GdNiO3 (space group Pnma) by r²SCAN => unit cell volume 214.6 Å³, number of formula units Z 4
Al8Fe9Y2 (space group R-3m) by r²SCAN => volume of the unit cell (hexagonal axes, Z = 3) 828.2 Å³, volume per atom 14.53 Å³